Crystal, Functional, Remark, Volumetric mass density of the gate dielectric [g/cm^3], Optical permittivity of the dielectric
amorphous B2O3 on top of SiGe3, DFT (r2SCAN), a learned potential made the glass; this method failed its lab check, 1.553, 1.930
amorphous BInO3 on top of 4H-SiC, DFT (r2SCAN), a learned potential made the glass, 4.615, 3.122
amorphous Ti0.2Zr0.8O2 on top of GaN, DFT (r2SCAN), a learned potential made the glass, 4.860, 4.546
amorphous Y0.6Mg0.4O1.3 on GaN, DFT (r2SCAN), a learned potential made the glass, 4.357, 3.510
amorphous Sn0.6Sc0.4O1.8 on top of SiGe3, DFT (r2SCAN), a learned potential made the glass; this method failed its lab check, 5.154, 3.927
amorphous Mg0.6Zr0.4O1.4 on top of 4H-SiC, DFT (r2SCAN), a learned potential made the glass, 4.091, 3.584
amorphous Mg0.8Al0.2O1.1 on Si, DFT (r2SCAN), a learned potential made the glass; this method failed its lab check, 2.866, 2.799
amorphous Zn0.4Mg0.6O on top of GaN, DFT (r2SCAN), a learned potential made the glass, 3.934, 3.354
amorphous Si0.7Y0.3O1.35N0.34 on GaN, DFT (r2SCAN), a learned potential made the glass, 3.299, 2.968
amorphous Si0.7Er0.3O1.85 on top of GaN, DFT (r2SCAN), a learned potential made the glass, 4.06, 2.57
amorphous Si1O1.71N0.19 on GaSb, DFT (r2SCAN), a learned potential made the glass; this method failed its lab check, 2.292, 2.270